Computed values

KHf2N3 (I4/mmm) was studied in DFT-PBE, where its valence-band DOS effective mass equals 1.234 m₀ and its energy separation to the next band at the valence band maximum equals 0.00 eV.